* fcc Pt (111) on top of ε-ZnO2H2 (001), lattice match 2: r2SCAN+rVV10 shortest nearest-neighbour distance across the interface 2.05 Å, interfacial dipole shift -0.262 eV
* Mg2O4Zr (space group Pbam): PBEsol formation enthalpy -3.0 eV per atom
* DyInPd (11-20) surface (space group P-62m), outermost layer Dy, subsurface 3 Pd: r2SCAN work function Φ 3.7 eV
* Na4UO5 (space group I4/m), at 600 K: r2SCAN median phonon MFP for thermal transport 9.1 nm, median speed of heat-carrying phonons 2.8 km s⁻¹, thermal-conductivity-weighted median phonon lifetime 3.6 ps
* AgPd3Zn (space group C2/m): r2SCAN average Bader volume of Pd 16.2 Å3, average Bader volume of Ag 15.8 Å3, average Bader volume of Zn 10.8 Å3
* Bi2ILaTe4 (space group P6_3mc): optB86b-vdW formation enthalpy -0.6 eV per atom
* AgCsS2SeZr (space group P2_1/m): r2SCAN+rVV10 E above hull 0.0 meV/atom, cohesive energy (E_coh) 4.52 eV per atom, mass per unit volume 4.98 g/cm3
* InIr8Y3 (space group R3m): r2SCAN imaginary dielectric function ε2 (interband only) at 0.5 eV 88, imaginary dielectric function ε2 (interband only) at 0.75 eV 65, imaginary dielectric function ε2 (interband only) at 1 eV 55, imaginary dielectric function ε2 (interband only) at 1.25 eV 45, imaginary dielectric function ε2 (interband only) at 1.5 eV 40, imaginary dielectric function ε2 (interband only) at 2 eV 39